First-principles data

When MnNbTaB4 [Imm2] is calculated with MACE-MPA-0 (machine-learned potential), the unit cell volume (14 atoms) is 136.0 Å³.

When B3P2Sb [Imm2] is calculated with MS-B86bl, the unit cell volume (12 atoms) is 163.5 Å³.

We ran r²SCAN on InGaN2 [P3m1] and found that its cell volume is 53.80 Å³ and its number of formula units Z is 1.

When Ti2CaBaO6 [P4mm] is calculated with SevenNet-0+D3(BJ) (machine-learned potential), the unit cell volume is 123.0 Å³ and the number of formula units Z is 1.

When TiHfGe2C4 [P3m1] is calculated with r²SCAN+D3(BJ), the unit cell volume is 105.4 Å³ and the number of atoms in the cell is 8.

We ran GGA-PBEsol on GaIn2As3 [Cm] (remark: doubtful: it relaxed to a cell whose proportions differ from the given one's by over 8%) and found that its volume of the conventional unit cell (Z = 2) is 315.5 Å³.

When MgLi6Te4 [P42/nmc] is calculated with optB86b-vdW, the volume of the conventional unit cell (22 atoms) is 556.4 Å³.

We ran r²SCAN on Pt3PdNb2Ti6 [I4mm] and found that its cell volume V (24 atoms) is 386.5 Å³.